DFT results

Mg₃Ir (space group P6₃cm); DFT (r2SCAN); electron phonon coupling lambda: 0.23; three lowest branches share of lambda: 18 %; superconducting temperature: 0.00 K; superconducting temperature anisotropic: 0.00 K; Sommerfeld coefficient with phonon enhancement: 3.8 mJ/(K² mol of formula units); states of both spins at Fermi level: 0.33 per eV per atom